Simulation summary

formula, space group, system, theory, result, lab value
hexagonal Zr3Rh2PdAl3, "P-62m, #189", -, PBEsol+DMFT, linear specific heat coefficient γ 11.709 mJ/(mol K²), -
tetragonal LaYAu2Bi4, "P4mm, #99", -, r2SCAN+rVV10, energy above the convex hull 58 meV atom⁻¹; cohesive energy 3.95 eV/atom; Fermi-level density of states 0.37 per eV per atom; bare electronic specific heat coefficient γ 6.88 mJ/(mol K²); volumetric mass density 11.35 g/cc; formation energy with SOC -0.638 eV/atom, -
monoclinic molybdenum(IV) selenide (MoSe2), "C2/m, #12", -, PBEsol+DMFT, linear specific heat coefficient γ 1.200 mJ/(mol K²), -
trigonal Ta2WSe2S4, "P3m1, #156", -, r2SCAN+rVV10, energy above the convex hull 21 meV atom⁻¹; cohesive energy 5.76 eV/atom; Fermi-level density of states 0.43 per eV per atom; bare electronic specific heat coefficient γ 9.09 mJ/(mol K²); volumetric mass density 7.47 g/cc; formation energy with SOC -0.993 eV/atom, -
trigonal Ba3Ta2VO9, "P-3m1, #164", -, r2SCAN+U, molar heat capacity at constant volume at 50 K 60 J/(mol K); molar heat capacity at constant volume at 100 K 146 J/(mol K); molar heat capacity at constant volume at 200 K 252 J/(mol K); molar heat capacity at constant volume at 298 K 303 J/(mol K); molar heat capacity at constant volume at 600 K 352 J/(mol K); molar heat capacity at constant volume at 1000 K 366 J/(mol K), -
orthorhombic ammonium tetraborohydridoaluminate (NH4Al(BH4)4), "Fddd, #70", -, r2SCAN+rVV10, molar heat capacity at constant volume at 50 K 42 J/(mol K); molar heat capacity at constant volume at 100 K 96 J/(mol K); molar heat capacity at constant volume at 200 K 179 J/(mol K); molar heat capacity at constant volume at 298 K 237 J/(mol K); molar heat capacity at constant volume at 600 K 372 J/(mol K); molar heat capacity at constant volume at 1000 K 486 J/(mol K), -
monoclinic Na2CrPuS4, "P2/m, #10", -, r2SCAN meta-GGA, energy above the convex hull 79 meV atom⁻¹; cohesive energy 4.11 eV/atom; Fermi-level density of states 0.05 per eV per atom; bare electronic specific heat coefficient γ 0.96 mJ/(mol K²); volumetric mass density 4.69 g/cc; formation energy with SOC -1.518 eV/atom, -
Mn5Pt, Cmmm, +1.12% shear strain between [001] and [100], PBEsol+DMFT, linear specific heat coefficient γ 68.82 mJ/(mol K²), -
rhombohedral Au2NiSn, "R3m, #160", "[1-100], [0001] shear strain component = +5.4%", PBEsol+DMFT, linear specific heat coefficient γ 7.144 mJ/(mol K²), -
hexagonal diamond (carbon) (C), -, -, PET-OMAD-S (machine-learned potential), orientation-averaged linear thermal expansion coefficient αL(300 K) 1.061 ppm/°C; thermodynamic Grüneisen parameter γth at 300 K 0.702; Cp at 300 K 6.603 J/(mol K); entropy (298.15 K) 2.581 J/(mol K), "C (diamond, Fd-3m): linear thermal expansion coefficient = 1 10⁻⁶/K (298 K), Grüneisen parameter = 1.1 (derived from expansion, compressibility and heat capacity), heat capacity = 6.06 J/(mol K) (298 K); C (phase not stated): standard entropy = 1.36 cal/(mol K)"
LaCoSb2, P4/nmm, -, PBEsol+DMFT, linear specific heat coefficient γ 19.648 mJ/(mol K²), -
Ir4Co5, -, "(110) surface slab, ~11 Å slab cut parallel to the {100} planes of the cubic parent structure", PBEsol+DMFT, linear specific heat coefficient γ 66.060 mJ/(mol K²), -
hexagonal NbNi2As3, "P-6m2, #187", -, "PET-MAD, harmonic, on a structure that the potential relaxed and DFT didn't", "upper-to-lower edge frequency ratio of the lowest phonon band gap (machine-learning potential, 1 if no gap) 1; EZP (ML potential) 32.6 meV atom⁻¹; vibrational entropy at 298 K by a learned potential 189.0 J/(mol K)", -
hexagonal La12Cr5C15, "P-62m, #189", -, r2SCAN meta-GGA, energy above the convex hull 0.0 meV atom⁻¹; cohesive energy 5.86 eV/atom; Fermi-level density of states 0.19 per eV per atom; bare electronic specific heat coefficient γ 14.4 mJ/(mol K²); volumetric mass density 6.14 g/cc, -
orthorhombic CoPt3Cu2, "Cmmm, #65", -, r2SCAN meta-GGA, energy above the convex hull 15 meV atom⁻¹; cohesive energy 5.09 eV/atom; Fermi-level density of states 0.45 per eV per atom; bare electronic specific heat coefficient γ 6.30 mJ/(mol K²); volumetric mass density 15.82 g/cc; formation energy with SOC -0.142 eV/atom, -
α-iron tetraphosphide (FeP4), -, -, r2SCAN meta-GGA, molar heat capacity at constant volume at 50 K 5.0 J/(mol K); molar heat capacity at constant volume at 100 K 30.5 J/(mol K); molar heat capacity at constant volume at 200 K 77.5 J/(mol K); molar heat capacity at constant volume at 298 K 99.0 J/(mol K); molar heat capacity at constant volume at 600 K 117.5 J/(mol K); molar heat capacity at constant volume at 1000 K 122.0 J/(mol K), -
Ba3Tm2ReO9, P-3m1, -, r2SCAN meta-GGA, energy above the convex hull 0.0 meV atom⁻¹; Fermi-level density of states 0.13 per eV per atom; bare electronic specific heat coefficient γ 4.7 mJ/(mol K²); volumetric mass density 7.98 g/cc; total magnetic moment without the 4f contribution 1 μB per formula unit; formation energy with SOC -3.125 eV/atom, -
tetragonal Sr4CoN3, "I4/mmm, #139", -, "PET-OMat, harmonic, at constant volume, on a structure that the potential relaxed and DFT didn't", harmonic phonon heat capacity at 298 K calculated with a machine-learned potential 177.6 J/(mol K), -
rhombohedral CdAlSbSe, "R3m, #160", -, r2SCAN+rVV10, vibrational entropy at 50 K 26.8 J/(mol K); vibrational entropy at 100 K 62.4 J/(mol K); vibrational entropy at 200 K 115.2 J/(mol K); vibrational entropy at 298 K 151.2 J/(mol K); vibrational entropy at 600 K 218.4 J/(mol K); vibrational entropy at 1000 K 268.8 J/(mol K), -
trigonal AgNiGaF6, "P-31c, #163", -, r2SCAN+U, vibrational entropy at 50 K 27.0 J/(mol K); vibrational entropy at 100 K 73.8 J/(mol K); vibrational entropy at 200 K 162.9 J/(mol K); vibrational entropy at 298 K 233.1 J/(mol K); vibrational entropy at 600 K 376.2 J/(mol K); vibrational entropy at 1000 K 487.8 J/(mol K), -
FeCuSn4, I4/mcm, -, r2SCAN meta-GGA, energy above the convex hull 185 meV atom⁻¹; cohesive energy 3.42 eV/atom; Fermi-level density of states 0.29 per eV per atom; bare electronic specific heat coefficient γ 4.20 mJ/(mol K²); volumetric mass density 8.16 g/cc; formation energy with SOC 0.189 eV/atom, -
orthorhombic Ti3B4, "Immm, #71", -, r2SCAN meta-GGA, vibrational entropy at 50 K 0.7 J/(mol K); vibrational entropy at 100 K 8.4 J/(mol K); vibrational entropy at 200 K 42.0 J/(mol K); vibrational entropy at 298 K 80.5 J/(mol K); vibrational entropy at 600 K 175.7 J/(mol K); vibrational entropy at 1000 K 258.3 J/(mol K), -
triclinic Bi2CuF11, "P-1, #2", -, r2SCAN meta-GGA, energy above the convex hull 66 meV atom⁻¹; cohesive energy 3.28 eV/atom; Fermi-level density of states 0.14 per eV per atom; bare electronic specific heat coefficient γ 4.6 mJ/(mol K²); volumetric mass density 5.67 g/cc; formation energy with SOC -1.906 eV/atom, -
orthorhombic FeNi5Pt6, "Cmmm, #65", -, r2SCAN meta-GGA, energy above the convex hull 0.0 meV atom⁻¹; cohesive energy 5.36 eV/atom; Fermi-level density of states 0.83 per eV per atom; bare electronic specific heat coefficient γ 23.4 mJ/(mol K²); volumetric mass density 15.87 g/cc; formation energy with SOC -0.181 eV/atom, -